We ran MACE-MPA-0 (machine-learned potential) on orthorhombic CrZrTaC3 [Imm2] and found that its volume of the conventional unit cell (12 atoms) is 131.4 Å³.